DFT results

the Ti-Ru-Co-Ni compound Ti4RuCo4Ni (P4/mmm, No. 123) was studied in rSCAN (remark: doubtful: it includes the strain energy of another functional's geometry), where its energy of formation equals -0.30 eV per atom.